{"formula": "Dy6NpO12", "sg": "#148", "xc": "DFT-r2SCAN", "cell volume V (hexagonal axes) [Å³]": 794.6, "number of formula units Z": 3, "volume per atom [Å³]": 13.94}
{"formula": "Ti7NbC4", "sg": "R3m", "xc": "SevenNet-l3i5 (machine-learned potential)", "volume of the conventional unit cell (hexagonal axes) [Å³]": 485.9, "number of atoms in the cell": 36}
{"formula": "Nb5MoC3N3", "sg": "#156", "xc": "MS0", "cell volume V [Å³]": 128.2, "number of formula units Z": 1, "volume per atom [Å³]": 10.68}
{"formula": "MnFeGaAs", "sg": "#4", "xc": "PET-OMat-S (machine-learned potential)", "unit cell volume (Z = 2) [Å³]": 106.7}
{"formula": "Y3Zn2", "sg": "#65", "xc": "DFT-PBEsol", "volume of the unit cell (10 atoms) [Å³]": 244.1}
{"formula": "Pb2TiSnO6", "sg": "#107", "xc": "MACE-MPA-0 (machine-learned potential)", "conventional cell volume (20 atoms) [Å³]": 270.4, "volume per atom [Å³]": 13.52}
{"formula": "Pb2CrReO6", "sg": "#225", "xc": "MACE-MPA-0 (machine-learned potential)", "cell volume (40 atoms) [Å³]": 517.4}
{"formula": "CdCl2-type CoCl2", "sg": "R-3m", "xc": "vdW-DF-C09", "unit cell volume (hexagonal axes) [Å³]": 165.6, "number of atoms in the cell": 9}
{"formula": "NbNO5", "sg": "#129", "xc": "DFT-PBEsol", "unit cell volume [Å³]": 148.3, "number of atoms in the cell": 14, "volume per atom [Å³]": 10.59}
{"formula": "FeCoB2", "sg": "#11", "xc": "DFT-r2SCAN", "conventional cell volume (Z = 2) [Å³]": 62.56}
{"formula": "BeCd3Se2Te2", "sg": "#25", "xc": "vdW-DF3-opt2", "unit cell volume (Z = 1) [Å³]": 229.2}
{"formula": "LiPt3B", "sg": "#189", "xc": "DFT-r2SCAN", "unit cell volume [Å³]": 206.5, "number of formula units Z": 3, "volume per atom [Å³]": 13.77}